* FrCaH3 [Pm-3m], 300 K: r2SCAN meta-GGA median free path ℓ of the phonons that carry heat 18 nm, median phonon group velocity (heat-carrying modes) 2.1 km/s, median phonon lifetime (heat-carrying modes) 21 ps